With r2SCAN, we obtain for BaUO4 [Pbcm] (at a temperature of 300 K) a lattice thermal conductivity κL in the a direction of 2.0 W m⁻¹ K⁻¹, a phonon thermal conductivity along b of 3.2 W m⁻¹ K⁻¹ and a LTC along the c-axis of 3.1 W m⁻¹ K⁻¹. With MACE-MPA-0 (machine-learned potential), we obtain for GdCo2Ge2 [I4/mmm] ([001]–[100] shear strain: +3%) a total energy per atom referenced to zero strain of 3.640 meV/atom and a τ of 2.404 GPa. With r2SCAN+rVV10 with HSE06 band edges, we obtain for an Er atom occupying a Sn lattice site in 1T-SnS2 (remark: 4f levels left out) a trap level Et − Ev (0/1+) of 0.03 eV, a trap depth Ec − Et (0/1+) of 2.29 eV, a trap level Et − Ev (1−/0) of 0.55 eV and a trap depth Ec − Et (1−/0) of 1.77 eV. With r2SCAN, we obtain for RhZn4Ga [C2/c] a DOS at EF of 0.20 per eV per atom. Calculations on Sc on Hf's site in amorphous HfO2 with HSE06 (remark: this method missed its lab check; a learned potential made the glass) yield a standard deviation over sites of the vertical charge transition level above the VBM, charge 0 to -1 of 0.34 eV. With r2SCAN, we obtain for Ba2TaN3 [Cmce] a hull distance of 0.0 meV/atom, a cohesive energy per atom of 5.72 eV/atom, a calculated density of 6.76 g cm⁻³ and a formation energy per atom including spin-orbit coupling of -1.316 eV/atom. Calculations on TiV3O8 [Cc] with r2SCAN+U yield a valence band effective density of states Nv at room temperature of 2.3e+20 cm^-3, an E(VB) − E(VB−1) in the spin channel of the valence-band maximum of 0.00 eV and a depth of the opposite-spin valence-band top below the VBM of 2.20 eV. With r2SCAN, we obtain for Nb3Ir(100) surface [P4/mmm] a surface formation energy of 2.3 J m⁻². With r2SCAN+rVV10 shifted to the HSE06 gap, we obtain for CsHoBeS3 [Cmcm] (remark: 4f levels left out) a direct optical absorption onset E_onset at 1 μm⁻¹ of 3.61 eV, a calculated energy difference ΔE (absorption onset minus band gap) of 0.10 eV, a direct optical absorption onset E_onset at 10 μm⁻¹ of 4.30 eV, an α_dir(589 nm) of 0.00 per μm and an ideal PCE at 0.5 μm absorber thickness (direct transitions only) of 0.8 %. With r2SCAN, we obtain for V6Cr5Fe [Immm] an electric field gradient Vzz at Fe of 0.57 ×10²¹ V/m² and an iron electric field gradient (EFG) asymmetry parameter of 0.49. Calculations on MoAu3Zn2 [P4/mmm] with PET-OMat-S (machine-learned potential) yield a lowest zone-center optical phonon frequency (negative if imaginary) of 39.79 1/cm. Calculations on Al3BN2P2 [P-4m2] with PBEsol yield a θD from elastic constants of 786.5 K. With r2SCAN, from the Fermi surface, we obtain for Sc2AsS [I41/amd] an average Drude plasma frequency of 4.77 eV. Calculations on ordered Cd0.8Zn0.2Te [R3m] with HSE06+D3 yield a calculated lowest direct bandgap of 1.68 eV, a calculated density of 5.94 g cm⁻³ and an energy above the lowest-energy combination of other phases of 13 meV/atom. Measurements on Cd0.8Zn0.2Te (alloy, F-43m) find an optical gap of 1.57 eV (300 K, transmission cut-on energy, optical transmission). With HSE06, we obtain for ordered K1.5Na0.5USe3 [C2/m] a calculated band gap of 2.2 eV. With r2SCAN+rVV10 with HSE06 band edges, we obtain for Eu on Ag's site in Ag2MgSiTe4 [I-42m] (in the growth that favours it most) (remark: further charges may be stable) an E_f(q = +2, EF = E_VBM) of 1.49 eV, an E_f(q = +1, EF = E_VBM) of 1.16 eV and an E_f(q = 0, EF = E_VBM) of 2.44 eV. With r2SCAN, we obtain for La2Cu2AsO2S [P4mm] a DOS at EF of 0.20 per eV per atom. With r2SCAN+rVV10, we obtain for CoTeI [Pmmn] a calculated E_gap with SO coupling of 0.00 eV. Calculations on δ-Pd2Al3 [P-3m1] (at 1.5 GPa) with PBEsol yield a lowest zone-center optical phonon frequency (negative if imaginary) of 150.2 1/cm. With r2SCAN, we obtain for MnRh5Ga4 [P4/mmm] a formation enthalpy of -0.7 eV/atom. With HSE06, we obtain for P on O's site in amorphous Ga2O3 (mean over sites) (remark: this method missed its lab check; a learned potential made the glass; often inside a band) a vertical charge transition level above the VBM, charge 0 to -1 of 3.56 eV and a vertical trap depth below the conduction band edge for q = 0 → -1 of 0.19 eV. With r2SCAN, we obtain for CuCd2GaS4 [Cm] an occupation n_4p per Ga atom of 1.6, an occupation n_3p per S atom of 5.0 and a DOS-weighted average of E − E_VBM over occupied S 3p states of -3.69 eV. Calculations on C4Br2F6Te [C2/c] (at the lattice parameters of C4Cl2F6Te) with rVV10 (remark: doubtful) yield an effective mass of electrons of 4.43 m_e. With r2SCAN and r2SCAN+rVV10, we obtain for Nb2O5 [P21/m] a highest polar LO phonon frequency of 1025 1/cm. With r2SCAN, we obtain for SrTa4S8 [C2/m] a total magnetic moment per atom of 0.0 μ_B/atom. With r2SCAN and r2SCAN+rVV10, we obtain for Cd4Te3Se [Pmm2] an index of refraction for a-polarized light of 2.707, a refractive index for light polarized along the b axis of 2.711 and a refractive index nc (E ∥ c) of 2.704. With r2SCAN + spin-orbit coupling, we obtain for p-type carriers in Ag3AsS4 [Pmn21] (remark: The undoped crystal's own electrons and holes change the coefficient by 10 μV/K or more up to 10¹⁹ per cm³ at 900 K, and the second set's often at heavier doping and lower temperature too. Those values hang on the gap, and on giving electrons and holes the same relaxation time. r2SCAN usually makes a gap too narrow. HSE06 gives these bands a gap of 1.56 eV) a Seebeck coefficient at 900 K and a carrier concentration of 1e+18 cm⁻³ of 101 uV/K, a Seebeck coefficient at 900 K and a carrier concentration of 1e+19 cm⁻³ of 533 uV/K, a Seebeck coefficient at 900 K and a carrier concentration of 1e+20 cm⁻³ of 352 uV/K and a Seebeck coefficient at 900 K and a carrier concentration of 1e+21 cm⁻³ of 167 uV/K. With r2SCAN, we obtain for SrScIrO6 [P312] a bulk resistivity times mean free path along the axis where the product is largest of 107 ×10⁻¹⁶ Ω m² and a spin polarization P of the electric current of 100 %. With HSE06, we obtain for interstitial H in Na5Hf2F13 [C2/m] a trap level Et − Ev (1−/1+) of 6.05 eV and a trap depth Ec − Et (1−/1+) of 2.97 eV. Calculations on a neutral Fe-on-Pd antisite in Fe6PtPd [P4/mmm] (32-atom cell) with PBEsol yield an average nearest-neighbor outward relaxation at the defect site of -0.038 Å and a maximum host-atom displacement Δr_max of 0.043 Å. With r2SCAN+U, we obtain for MgTi11O20 [Cm] an electric field gradient Vzz at Mg of 0.89 ×10²¹ V/m², a magnesium electric field gradient (EFG) asymmetry parameter of 0.17, an absolute value of the nuclear quadrupole coupling constant of magnesium of 4.27 MHz and a highest Mg NQR frequency of 1.27 MHz. Calculations on Ba8Ag2Sn [P1] with r2SCAN yield an average Bader charge of Ba of 0.68 e, an average Bader charge of Ag of -1.63 e and an average Bader charge of Sn of -2.15 e.